Calculated properties

crystal & space group & theory & plasma frequency [eV] & rms Fermi velocity [×10⁵ m/s] & resistivity times mean free path [×10⁻¹⁶ Ω m²] & lowest plasma frequency [eV] & highest plasma frequency [eV] & resistivity times mean free path along best axis [×10⁻¹⁶ Ω m²] \\
\hline
Au4Ga3 & I4/mmm & r2SCAN & 5.76 & 10.2 & 16.1 & 3.93 & 6.49 & 13.0 \\
intermetallic Sc3Ru2Ga4 & C2/m & r2SCAN & 2.66 & 3.84 & 28.0 & 2.00 & 3.15 & 21.6 \\